Simulation summary

Calculations on lanthanum disilicide (LaSi2) [#131] with r2SCAN yield a magnetic moment of 0.00 μB/atom.
Calculations on CaBa4Se5 [#166] (at 600 K) with r2SCAN+rVV10 yield a lattice thermal conductivity of 1.8 W/m-K, a κ_lat without phonon-isotope scattering of 1.8 W/m-K, a κ_lat (grain size 100 nm) of 1.5 W/m-K, a lattice thermal diffusivity of 1.5 mm²/s, a CV of 1.21 MJ/(m³ K) and an anharmonic phonon line width in % of frequency (heat-capacity-weighted average) of 3.1.
With EAM (force field), we obtain for Pd2ZrMg [#194] (remark: doubtful: it relaxed to a cell whose proportions differ from the given one's by over 8%) a cell volume per atom of 19.1 Å3/atom.
Calculations on FrCmSe4 [#125] with r2SCAN+rVV10 yield a conduction-band effective mass of 0.51 m_e.
Calculations on ZnRh2Ta [#139] with PBEsol + SOC yield a TCR at 300 K of 0.36 % per K, an electrical resistivity at 77 K of 2.2 micro-ohm cm, a resistivity of a 8 nm nanowire along the most favorable of the three axes at 300 K of 7.9 micro-ohm cm, a current-weighted electron mean free path at 300 K of 12 nm, a Drude scattering time τ at 300 K of 16 fs and a Wiedemann–Franz estimate of κe at T = 300 K of 59 W/m-K.
With r2SCAN, we obtain for MgSnF4 [P-1] an incompressibility of 38 GPa.
Calculations on ThPd [Pnma] with r2SCAN yield a shear modulus G of 19 GPa and a Young's modulus (Y) of 54 GPa.
With DD-RSH-CAM with spin-orbit coupling, we obtain for Be5HgI12 [#23] an offset of the lowest direct gap above the band gap calculated with DD-RSH-CAM of 0.00 eV.
Calculations on n-type carriers in TaCuK2Se4 [#70] with HSE06 + SOC yield a thermopower at 900 K for a doping level of 1e+18 cm⁻³ of -759 uV/K, a thermopower at 900 K for a doping level of 1e+19 cm⁻³ of -560 uV/K, a thermopower at 900 K for a doping level of 1e+20 cm⁻³ of -362 uV/K and a thermopower at 900 K for a doping level of 1e+21 cm⁻³ of -163 uV/K.
With r2SCAN+rVV10 shifted to the HSE06 gap, we obtain for Cd3PI2Br [#6] a theoretical blueshift of the absorption onset from the bandgap of 0.11 eV, a direct absorption onset at α = 10 μm⁻¹ of 3.28 eV, an α at 589 nm (direct transitions only) of 0.00 per μm and an ideal solar cell efficiency for a 0.5 μm thick absorber with direct absorption only of 15.7 %.
Calculations on Ag2CaSi2 [#129] with r2SCAN yield an Ag 4d PDOS per atom integrated over occupied states of 9.7, an occupied Ag 4d band center relative to the Fermi level of -5.62 eV, a Si 3p PDOS per atom integrated over occupied states of 3.4 and an occupied Si 3p band center relative to the Fermi level of -2.94 eV.
With r2SCAN+rVV10, we obtain for PaCa2LiTe4 [#10] a magnetic moment of 0.00 μB/atom.
Calculations on CdLiAsS4 [#82] with r2SCAN+rVV10 yield a centroid of the occupied S 3p PDOS (E_VBM = 0) of -1.91 eV.
With r2SCAN with HSE06 band edges, we obtain for a Hf interstitial in Hf3Sr2O8 [#12] a transition level ε(+4/+3) measured from the VBM of 4.11 eV, a transition level ε(+4/+3) measured down from the CBM of 1.85 eV, a transition level ε(+1/0) measured from the VBM of 5.11 eV, a transition level ε(+1/0) measured down from the CBM of 0.84 eV, a transition level ε(0/-1) measured from the VBM of 5.14 eV and a transition level ε(0/-1) measured down from the CBM of 0.81 eV.
With r2SCAN, we obtain for manganese aluminum (MnAl) [#221] (+2.4% biaxial strain in the (001) plane) a magnetic moment of 1.63 μB/atom.
Calculations on GaNiNd [#62] with r2SCAN yield an interband imaginary permittivity ε″ at 3 eV of 14 and an interband imaginary permittivity ε″ at 5 eV of 7.5.
With r2SCAN, we obtain for Cu3Pd2La3 [#63] a formation energy from the elements of -0.48 eV/atom.
Calculations on Sn2Rh2Sr [#139] with r2SCAN yield a cell volume per atom of 22.7 Å3/atom.
Calculations on CsBeScSe3 [Cmcm] with r2SCAN yield a crystal density of 4.36 g cm⁻³, a ΔE vs. competing phases of -36 meV per atom and an atomisation energy per atom of 4.26 eV/atom.
With r2SCAN+rVV10, we obtain for Cmcm BaPd(111) on Pnma TlAgTe(100) a shortest nearest-neighbour distance across the interface of 2.72 Å and an interfacial dipole of -0.577 eV.
With PET-OMat-S (machine-learned potential), we obtain for Cs4Na2Li2TeSe3 [Fmm2] (at 1.5 GPa) (remark: without LO-TO splitting) a top zone-centre optical mode of 287 cm⁻¹.
With r2SCAN + SOC, we obtain for CaSrTe2 [#166] an intrinsic S at 900 K of -267 uV/K.
Calculations on C9H10NO9Sm [#2] with r2SCAN+rVV10 shifted to the HSE06 gap yield a static refractive index n(0) of 1.70, an optical dielectric constant of 2.89, a refractive index at 589 nm of 1.74, a zero-frequency electronic birefringence Δn(0) of 0.238, a birefringence at a wavelength of 589 nm of 0.282 and an Abbe coefficient of 21.
Calculations on SnTiHfS6 [#156] with r2SCAN+rVV10 yield a conduction-band effective mass of 0.99 m_e.